First-principles data

compound; symmetry; functional; remark; net moment per formula unit [μB]
UH2Br2; C2/m; r²SCAN+rVV10; -; 2.0
K3P; P6_3/mmc; DFT-r2SCAN; -; 0.00
Cu4PtCo2; R3m; DFT-PBE; another spin order may be lower; 3.49
ScNaSi2O6 pyroxene; -; DFT-r2SCAN; -; 0.00
Mo3Mn2O8; P6_3mc; DFT-HSE06; -; 0.00
vaesite (NiS2); -; r²SCAN-L; in its own antiferromagnetic order; 0.00
Bi12GeO20; I23; DFT-r2SCAN; -; 0.00
FePd3; P4/mmm; DFT-PBEsol; not the ground state; 0.00
SnLaSbO6; R3; DFT-HSE06; -; 0.00
CrMo2Hf3N6; P3m1; DFT-r2SCAN; not the ground state; 2.35
RhSrAs; P2_13; r²SCAN+rVV10; -; 0.00
Sc2Rh3In; P-3m1; DFT-PBEsol; -; 0.00